First-principles data

Q: What does r²SCAN+rVV10 give for AgFrSe3U (Cmcm)?
A: The m*_h,∥c is 3.3 m_0 and the m_h* along a is 3.5 m_0.

Task: estimate the r²SCAN+rVV10 result for AlAs2LiRb2 (Ibam).
Answer: m*_h,∥c 1.1 m_0, m_h* along a 1.5 m_0 and effective hole mass parallel to b 31 m_0

Q: What does r²SCAN+rVV10 give for C12H11Cl3N3Ru (P-1)?
A: The hole effective mass along a direction 3° from [101] is 8.6 m_0, the m_h at 27° to the (100) plane normal is 13 m_0 and the hole effective mass at 4° from the normal to the ac plane is 46 m_0.

Task: estimate the r²SCAN+rVV10 result for BiGeRbS4 (P21/c).
Answer: effective hole mass parallel to b 1.2 m_0, m_h at 12° to the (100) plane normal 3.5 m_0 and hole effective mass at 12° from the c axis 7.3 m_0

Q: What does r²SCAN+rVV10 give for C4H10N14O3 (P-1)?
A: The m_h* along a is 2.3 m_0 and the hole effective mass at 5° from the normal to the ac plane is 46 m_0.

Q: What does r²SCAN+rVV10 give for BaSn2Te3 (P-3m1)?
A: The hole effective mass m_h* in the (001) plane is 0.19 m_0 and the m*_h,∥c is 0.80 m_0.

Q: What does r2SCAN meta-GGA give for AlCuGeS4 (I-4)?
A: The hole effective mass m_h* in the (001) plane is 2.5 m_0 and the m*_h,∥c is 2.4 m_0.

Q: What does r2SCAN meta-GGA give for Ba7N16Sr5W4 (P21)?
A: The m_h at 5° to the (100) plane normal is 4.0 m_0, the hole effective mass at 5° from the c axis is 9.8 m_0 and the effective hole mass parallel to b is 12 m_0.

Q: What does r2SCAN meta-GGA give for F8Rb2Zn3 (C2/m)?
A: The m*_h,∥c is 3.6 m_0 and the effective hole mass parallel to b is 7.7 m_0.

Q: What does r2SCAN meta-GGA give for Ba3IrO6Zn (C2/c)?
A: The m_h* along a is 1.6 m_0, the m_h* (⊥ ab plane) is 3.3 m_0 and the effective hole mass parallel to b is 7.1 m_0.

Q: What does r²SCAN+rVV10 give for Br2Ca2CuO2 (I4/mmm)?
A: The hole effective mass m_h* in the (001) plane is 0.39 m_0.

Task: estimate the r²SCAN+rVV10 result for C18H14Cl4CuN4O10 (P-1).
Answer: hole effective mass at 18° from the c axis 3.3 m_0, m_h at 23° to the (100) plane normal 11 m_0 and hole effective mass along a direction 23° from [11−1] 28 m_0

Task: estimate the r2SCAN meta-GGA result for HfLi4O6Pd (C2).
Answer: effective hole mass along a direction tilted 4° from the normal to the a–b plane 2.5 m_0, m_h at 4° to [100] 4.0 m_0 and effective hole mass parallel to b 6.4 m_0

Task: estimate the r2SCAN meta-GGA result for O25P6Si5 (R-3).
Answer: hole effective mass m_h* in the (001) plane 7.8 m_0 and m*_h,∥c 5.3 m_0

Task: estimate the r²SCAN+rVV10 result for NaNpSSe (R3m).
Answer: hole effective mass m_h* in the (001) plane 0.46 m_0 and m*_h,∥c 8.3 m_0

Q: What does r2SCAN meta-GGA give for Hf2Li6O7 (C2/c)?
A: The effective hole mass parallel to b is 1.2 m_0, the hole effective mass along a direction 6° from [10−1] is 2.2 m_0 and the hole effective mass along a direction 7° from [101] is 5.9 m_0.